Calculated properties

HSE06 with spin–orbit coupling gives SiS (Cmc21, No. 36) a Seebeck coefficient along a at zero doping and T = 600 K of -555 μV/K, a Seebeck coefficient along a at zero doping and T = 900 K of -375 μV/K, an intrinsic Seebeck coefficient along the b axis at 600 K of 589 μV/K, an intrinsic Seebeck coefficient along the b axis at 900 K of 465 μV/K, an intrinsic c-axis thermopower at 600 K of -150 μV/K and an intrinsic c-axis thermopower at 900 K of -129 μV/K.
r2SCAN with spin–orbit coupling gives ordered GeSe0.5S0.5 (Pmc21, No. 26) (remark: The undoped crystal's own electrons and holes change the coefficient by 10 μV/K or more up to 10¹⁸ per cm³ at 900 K, and the second set's often at heavier doping and lower temperature too. Those values hang on the gap, and on giving electrons and holes the same relaxation time. r2SCAN usually makes a gap too narrow. HSE06 gives these bands a gap of 1.51 eV) an intrinsic Seebeck coefficient along the b axis at 600 K of -504 μV/K, an intrinsic Seebeck coefficient along the b axis at 900 K of -406 μV/K, an intrinsic c-axis thermopower at 600 K of -747 μV/K and an intrinsic c-axis thermopower at 900 K of -509 μV/K.